Simulation summary

Formula; Symmetry; Theory; Unit-cell volume (32 atoms) [Å³]
orthorhombic PbO·2H2O; Cmc21, no. 36; r2SCAN+rVV10; 363.8